DFT results

GGA-PBEsol predicts that trigonal Al<sub>2</sub>GaN<sub>3</sub> (P-3m1, No. 164) (remark: doubtful: two programs disagree under PBEsol) has a lattice thermal conductivity across the c axis at 300 K of 20.90 W/(m K).